{"compound": "Sr3AsI3", "space_group": "I4132", "system": "Rb on Sr's site", "method": "r2SCAN, against HSE06's band edges", "defect's acceptor level, above the valence-band top [eV]": 0.98, "defect's deepest level, from the nearer band edge [eV]": 0.98, "peak energy of the acceptor's emission [eV]": 1.27, "defect's classical barrier to capture [eV]": 1.02}
{"compound": "La2Pd3Si", "space_group": "R-3m", "system": "(01-15)-oriented surface", "method": "r2SCAN", "work function [eV]": 2.7}
{"compound": "CsHf2Cl9", "space_group": "P2/c", "method": "r2SCAN+rVV10", "energy above hull [meV/atom]": 0.0, "cohesive energy [eV/atom]": 4.43, "density [g/cm³]": 3.95, "formation energy with spin-orbit coupling [eV/atom]": -2.262}
{"compound": "CaCrMnP2", "space_group": "I-4m2", "method": "r2SCAN", "shear modulus [GPa]": 32.6, "Young's modulus [GPa]": 82.3, "Poisson ratio": 0.26, "density [g/cm³]": 3.94, "hydrostatic bulk modulus [GPa]": 54.5, "universal anisotropy index": 1.3}
{"compound": "Rb2Zn3Sn2S8", "space_group": "Cccm", "method": "r2SCAN", "formation energy [eV/atom]": -0.8}
{"compound": "VMn2Ru", "space_group": "F-43m", "method": "r2SCAN", "permittivity at 633 nm (ε1)": 9.5, "permittivity at 633 nm (ε2)": 28}
{"compound": "GaSe", "space_group": "P-6m2", "system": "interstitial H, in the growth that favours it most", "method": "r2SCAN+rVV10 with HSE06 band edges", "formation energy with Fermi level at valence band top (charge +1) [eV]": 1.19, "formation energy with Fermi level at valence band top (charge 0) [eV]": 2.26, "formation energy with Fermi level at valence band top (charge -1) [eV]": 2.68}
{"compound": "Cu2SbSe4", "space_group": "P-42m", "method": "r2SCAN", "plasma frequency [eV]": 2.75, "rms Fermi velocity [×10⁵ m/s]": 2.80, "resistivity times mean free path [×10⁻¹⁶ Ω m²]": 20.2, "lowest plasma frequency [eV]": 2.71, "highest plasma frequency [eV]": 2.77, "resistivity times mean free path along best axis [×10⁻¹⁶ Ω m²]": 20.2}
{"compound": "Y4N2SeS2", "space_group": "C2/m", "system": "electrons", "method": "HSE06 + SOC", "highest power factor over relaxation time (300 K) [×10¹⁰ W/(m K² s)]": 8.5, "highest power factor over relaxation time (600 K) [×10¹⁰ W/(m K² s)]": 18, "highest power factor over relaxation time (900 K) [×10¹⁰ W/(m K² s)]": 25}
{"compound": "InAl2As2Sb", "space_group": "Cm", "method": "r2SCAN+SOC", "formation energy [eV/atom]": -0.4}
{"compound": "zincblende MgSe", "system": "biaxially strained by +1.5% in the (111) plane", "method": "PBEsol+D3(BJ)", "volume [Å³/atom]": 26}
{"compound": "Cr2FeIr9", "space_group": "P-3m1", "method": "BLYP", "net magnetic moment [μB/atom]": 0.4}
{"compound": "Nb12PtGa3", "space_group": "Pmmm", "method": "r2SCAN", "volume [Å³/atom]": 17}
{"compound": "Sr2InRhO5", "space_group": "Cmc21", "method": "r2SCAN", "nearest neighbours (In–O) [Å]": 2.03, "nearest neighbours (Rh–O) [Å]": 2.07, "nearest neighbours (Sr–O) [Å]": 2.37}
{"compound": "Ti3IrAl2C", "space_group": "Fd-3m", "method": "r2SCAN", "unscreened plasma energy of free electrons [eV]": 1.58, "lowest plasmon [eV]": 19.04, "sunlight absorbed by an opaque piece [%]": 45, "daylight through a 10 nm film [%]": 27, "mean interband ε2 from 800 to 2500 nm": 42}
{"compound": "Ti7TaC8", "space_group": "Fm-3m", "method": "r2SCAN", "mean linear thermal expansion at 300 K [ppm/K]": 5.9, "mean linear thermal expansion from 300 to 1000 K [ppm/K]": 7.4, "fully quasi harmonic thermal expansion at 300 K [ppm/K]": 6.0, "mean Gruneisen parameter at 300 K": 1.67, "thermal pressure at 300 K [MPa/K]": 4.7, "zero point swelling [% of volume]": 0.72}